First-principles data

According to r2SCAN, TiMn2Al in Fm-3m (remark: doubtful) has a unit cell volume (Z = 4) of 214.7 Å³.

According to r2SCAN, BaLu2Se4 in No. 62 has a unit cell volume of 780.4 Å³, a number of formula units Z of 4 and a volume per atom of 27.87 Å³.

According to r2SCAN, Lu3ScV4O16 in P-4m2 has a volume of the unit cell of 299.8 Å³ and a number of atoms in the cell of 24.

According to PBEsol, FrK2Au3Sb2 in No. 166 has a cell volume (hexagonal axes, 24 atoms) of 748.0 Å³ and a volume per atom of 31.16 Å³.

According to r²SCAN+rVV10, BaBi2O4 in No. 12 has a unit cell volume of 527.2 Å³ and a number of formula units Z of 4.

According to r²SCAN+rVV10, Li2ThBi2 in No. 164 has a cell volume of 141.1 Å³ and a number of atoms in the cell of 5.

According to r2SCAN, CrTi2VO8 in No. 5 has a unit-cell volume (Z = 2) of 266.4 Å³.

According to r²SCANh, Mg16Sn15AsO48 in No. 146 has a unit cell volume (hexagonal axes) of 2674 Å³, a number of atoms in the cell of 240 and a volume per atom of 11.14 Å³.